DFT results

Within r2SCAN with HSE06 band edges, substitutional C on the O site (C(O)) in BaSiO₃ in R3̄m (Wyck. 9e, frac. coords 0.5 0 0, defect's lowest-energy growth limit) (remark: further charges may be stable) is found to have a defect formation energy ΔH_D,q (q = 0, E_F = E_V) of 3.08 eV, a defect formation energy ΔH_D,q (q = -1, E_F = E_V) of 5.98 eV and a defect formation energy ΔH_D,q (q = -2, E_F = E_V) of 9.49 eV. Within r2SCAN+U, for one domain at 0 K, La₃FeO₆ in Cmc2₁ is found to have an absolute c-axis piezoelectric strain coefficient d_33 of 1.0 pC/N. Within DFT-PBEsol, Ti3NiN in Cmcm is found to have a volume per atom of 12 Å³ per atom. BaCuAs₂O₇ in P2₁/c was studied in DFT (r2SCAN), where its fractional change in magnetic moment per fractional change in volume equals 0.06 and its hydrostatic bulk modulus equals 50.9 GPa. Within r2SCAN + spin-orbit coupling, MnFeSn4 in I4/mcm is found to have a magnetocrystalline anisotropy coefficient of 0.40 MJ/m³ and a MAE of 0.16 meV per magnetic atom. Within r2SCAN+rVV10, rhombohedral MgPSe₃(0001) deposited on cubic SnTe(100) is found to have a work of separation (WoS) of 0.312 J m-2, a shortest interatomic distance across the interface of 3.73 Å and an interface dipole of -0.0672 eV. Substitutional N on the S site (N(S)) in ordered CdSe₀.₇₅S₀.₂₅ in Pmn2₁ (in the growth limit that most favours this defect) was studied in r2SCAN+rVV10 with HSE06 band edges (remark: further charges may be stable), where its defect formation energy ΔH_D,q (q = 0, E_F = E_V) equals 3.27 eV and its defect formation energy ΔH_D,q (q = -1, E_F = E_V) equals 3.72 eV. Within r2SCAN shifted to the HSE06 gap, Ba₂ZnSc(BO₃)₃ in P1̄ is found to have a RI (long-wavelength limit) of 1.75, an electronic contribution to the dielectric constant of 3.08, an optical constant n at 589 nm of 1.78, a double refraction at long wavelengths of 0.054, a birefringence (λ = 589 nm) of 0.058 and an Abbe number (ν_d) of 53. AuVSe₂ in P6₃/mmc was studied in DFT (r2SCAN), where its electron effective mass in the ab plane equals 1.4 m₀ and its electron effective mass m_e* along the c direction equals 0.62 m₀. Within hybrid DFT (HSE06), positive charge carriers (holes) in DyCdGa in P6̄2m is found to have a peak relaxation-time-normalized power factor at 300 K of 2.4 ×10¹⁰ W/(m K² s), a peak relaxation-time-normalized power factor at 600 K of 4.6 ×10¹⁰ W/(m K² s) and a peak relaxation-time-normalized power factor at 900 K of 7.1 ×10¹⁰ W/(m K² s). C₁₇H₁₈N₂O in P2₁ was studied in r2SCAN+rVV10, where its m_e* at 12° from a equals 2.7 m₀, its electron mass parallel to the b-axis equals 8.8 m₀ and its electron effective mass at 12° from the normal to the ab plane equals 9.3 m₀. Within r2SCAN with HSE06 band edges, substitutional N on the O site (N(O)) in collinsite (Ca₂Mg(PO₄)₂·2H₂O) (on the 2i (0.07, 0.95, 0.28) site) is found to have an emission linewidth at 300 K for electron capture by the 0 charge state of 0.99 eV. Within GW (G₀W₀@HSE06), InPbIO₆ in P312 is found to have a theoretical smallest valence-to-conduction band gap at the same k-point of 4.641 eV. Within DFT (r2SCAN), Fe₂Pt₂Cu in C2/m is found to have a total magnetic moment per atom of 1.4 μB/atom. Pb₅SnS₅Se in P3m1 (+1.2% (0001) biaxial strain) was studied in hybrid DFT (HSE06), where its theoretical smallest valence-to-conduction band gap at the same k-point equals 0.714 eV. Within DFT (r2SCAN), MgNb₂Ir₃ in P4/mmm is found to have an imaginary part of the interband dielectric function at 3 eV of 21 and an imaginary part of the interband dielectric function at 5 eV of 13.